formula, space group, case, functional, remark, result
triclinic AgZn3InS5, "P1, #1", hole transport, r²SCAN + SOC, -, Seebeck coefficient at 300 K (doping 1e+18 per cm³) 546 μV/K; Seebeck coefficient at 300 K (doping 1e+19 per cm³) 351 μV/K; Seebeck coefficient at 300 K (doping 1e+20 per cm³) 177 μV/K; Seebeck coefficient at 300 K (doping 1e+21 per cm³) 68 μV/K
monoclinic C2H4N8O2Rb2, "P21/c, #14", hole transport, r²SCAN + SOC, "The holes are so heavy that they may hop rather than move in bands, which the calculation assumes", Seebeck coefficient at 300 K (doping 1e+18 per cm³) 726 μV/K; Seebeck coefficient at 300 K (doping 1e+19 per cm³) 528 μV/K; Seebeck coefficient at 300 K (doping 1e+20 per cm³) 328 μV/K; Seebeck coefficient at 300 K (doping 1e+21 per cm³) 120 μV/K
tetragonal Sr2MgMoO6, "I4/m, #87", electron transport, r²SCAN + SOC, -, Seebeck coefficient at 300 K (doping 1e+18 per cm³) -633 μV/K; Seebeck coefficient at 300 K (doping 1e+19 per cm³) -436 μV/K; Seebeck coefficient at 300 K (doping 1e+20 per cm³) -246 μV/K; Seebeck coefficient at 300 K (doping 1e+21 per cm³) -101 μV/K
SrMg5Bi4, P-3m1, holes, r²SCAN + SOC, "The undoped crystal's own electrons and holes change the coefficient by 10 μV/K or more up to 10¹⁹ per cm³ at 300 K, up to 10²⁰ at 600 K and up to 10²⁰ at 900 K, and the second set's often at heavier doping and lower temperature too. Those values, of which some even have their sign reversed, hang on the gap, and on giving electrons and holes the same relaxation time. r2SCAN usually makes a gap too narrow. HSE06 gives these bands no gap", Seebeck coefficient at 300 K (doping 1e+19 per cm³) 131 μV/K; Seebeck coefficient at 300 K (doping 1e+20 per cm³) 77 μV/K
1T-PtS2, "P-3m1, #164", hole transport, HSE06 + SOC, -, Seebeck coefficient at 300 K (doping 1e+18 per cm³) 592 μV/K; Seebeck coefficient at 300 K (doping 1e+19 per cm³) 395 μV/K; Seebeck coefficient at 300 K (doping 1e+20 per cm³) 208 μV/K; Seebeck coefficient at 300 K (doping 1e+21 per cm³) 55 μV/K
orthorhombic PbO2, "Pnma, #62", hole transport, r²SCAN + SOC, "The undoped crystal's own electrons and holes change the coefficient by 10 μV/K or more up to 10²¹ per cm³ at 300 K, up to 10²¹ at 600 K and up to 10²¹ at 900 K, and the second set's often at heavier doping and lower temperature too. Those values, of which some even have their sign reversed, hang on the overlap, and on giving electrons and holes the same relaxation time. r2SCAN can close a real gap", Seebeck coefficient at 300 K (doping 1e+18 per cm³) -35 μV/K; Seebeck coefficient at 300 K (doping 1e+19 per cm³) -28 μV/K; Seebeck coefficient at 300 K (doping 1e+20 per cm³) 43 μV/K; Seebeck coefficient at 300 K (doping 1e+21 per cm³) 133 μV/K
chalcopyrite CuInTe2, -, hole transport, HSE06 + SOC, -, Seebeck coefficient at 300 K (doping 1e+18 per cm³) 431 μV/K; Seebeck coefficient at 300 K (doping 1e+19 per cm³) 241 μV/K; Seebeck coefficient at 300 K (doping 1e+20 per cm³) 88 μV/K; Seebeck coefficient at 300 K (doping 1e+21 per cm³) 27 μV/K
monoclinic Bi4V2O11, "Cm, #8", hole transport, r²SCAN + SOC, -, Seebeck coefficient at 300 K (doping 1e+18 per cm³) 664 μV/K; Seebeck coefficient at 300 K (doping 1e+19 per cm³) 466 μV/K; Seebeck coefficient at 300 K (doping 1e+20 per cm³) 271 μV/K; Seebeck coefficient at 300 K (doping 1e+21 per cm³) 106 μV/K
orthorhombic Ca3ZnO4, "Pmn21, #31", hole transport, r²SCAN + SOC, -, Seebeck coefficient at 300 K (doping 1e+18 per cm³) 752 μV/K; Seebeck coefficient at 300 K (doping 1e+19 per cm³) 553 μV/K; Seebeck coefficient at 300 K (doping 1e+20 per cm³) 354 μV/K; Seebeck coefficient at 300 K (doping 1e+21 per cm³) 153 μV/K
ErP, Fm-3m, holes, r²SCAN + SOC, "The undoped crystal's own electrons and holes change the coefficient by 10 μV/K or more up to 10²⁰ per cm³ at 300 K, up to 10²¹ at 600 K and up to 10²¹ at 900 K, and the second set's often at heavier doping and lower temperature too. Those values, of which some even have their sign reversed, hang on the overlap, and on giving electrons and holes the same relaxation time. r2SCAN can close a real gap. In the DFT code and without spin-orbit coupling, HSE06 gives these bands no gap", Seebeck coefficient at 300 K (doping 1e+18 per cm³) -5 μV/K; Seebeck coefficient at 300 K (doping 1e+19 per cm³) -5 μV/K; Seebeck coefficient at 300 K (doping 1e+20 per cm³) -3 μV/K; Seebeck coefficient at 300 K (doping 1e+21 per cm³) 9 μV/K
monoclinic Sr3CaTi4O12, "C2, #5", electron transport, HSE06 + SOC, -, Seebeck coefficient at 300 K (doping 1e+18 per cm³) -589 μV/K; Seebeck coefficient at 300 K (doping 1e+19 per cm³) -394 μV/K; Seebeck coefficient at 300 K (doping 1e+20 per cm³) -216 μV/K; Seebeck coefficient at 300 K (doping 1e+21 per cm³) -88 μV/K
orthorhombic SrAg2GeS4, "I222, #23", hole transport, HSE06 + SOC, -, Seebeck coefficient at 300 K (doping 1e+18 per cm³) 392 μV/K; Seebeck coefficient at 300 K (doping 1e+19 per cm³) 203 μV/K; Seebeck coefficient at 300 K (doping 1e+20 per cm³) 64 μV/K